Computed values

According to DFT (r2SCAN), AgAs4Pd3Sr2 (space group P-4m2) has a ħω_p (intraband, unscreened) of 4.02 eV, a lowest unscreened intraband plasma energy over electric-field directions of 3.11 eV, a lowest plasmon energy of 13.56 eV, a plasmonic quality factor −ε_1/ε_2 at 633 nm of 0.88, a solar absorptivity of the opaque material of 40 % and a visible light transmission (VLT) through a 10 nm film of 55 %.
According to DFT (r2SCAN), Ag2F8GaPb (space group P2/m) has an electron effective mass along b of 33 m_e.
According to r²SCAN+U, CaFe2O24P6Sb2 (space group R-3) has a highest phonon frequency ω_max of 1297 cm^-1, a maximum longitudinal phonon frequency at the Gamma point of 1292 cm^-1, a phonon band center of 500 cm^-1, a Debye temperature from the first moment of the phonon density of states of 958 K, a widest gap in the phonon density of states of 256 cm^-1 and a zero-point vibrational energy (ZPVE) of 92.9 meV/atom.
According to DFT (r2SCAN), BaN2O2Si2 (space group Cmc21) has an average Ba Bader charge of 1.62 e, an average Si Bader charge of 3.23 e, an average O Bader charge of -1.62 e and an average N Bader charge of -2.41 e.
At the DFT (r2SCAN) level, Ba4AgAu2 (space group Pnma) shows a mean Ba Bader volume of 35.7 Å³, a mean Ag Bader volume of 51.3 Å³ and a mean Au Bader volume of 48.2 Å³.
According to DFT (r2SCAN), Co3Si4 (space group C2/m) has an incompressibility of 172 GPa.
According to hybrid DFT (HSE06), K2Na2O4Sn (space group C2/m) (at the lattice parameters of K2Na2PbO4) has a lowest zone-centre optic mode frequency (negative when imaginary) of 71.43 cm^-1.
According to DFT (r2SCAN), PrZn11 (space group I41/amd) has an average Pr Bader charge of 1.45 e and an average Zn Bader charge of -0.13 e.